Calculated properties

Formula	Symmetry	Theory	Result
IrMg6Rh5	Immm	r2SCAN meta-GGA	interband ε2 (3 eV) 8.5; interband ε2 (5 eV) 5.5
GeSc8Se3Te4	R-3m	r2SCAN meta-GGA	interband ε2 (0.5 eV) 34; interband ε2 (0.75 eV) 8.5; interband ε2 (1 eV) 7.3; interband ε2 (1.25 eV) 16; interband ε2 (1.5 eV) 10; interband ε2 (2 eV) 7.6